DFT results

| Formula | Space group | Case | Theory | Result |
|---|---|---|---|---|
| orthorhombic Cd4OS3 | Pmn21, #31 | (010)-oriented surface, outermost layer Cd2S2, subsurface CdO, from the bulk band edges | r²SCAN | surface EA 5.3 eV |
| tetragonal TaAl | P4/nmm, #129 | constrained to the WAl lattice | OFR2 | DOS within ~0.2 eV of E_F 0.731 states/eV per atom; average v_F 4.584 10⁵ m/s |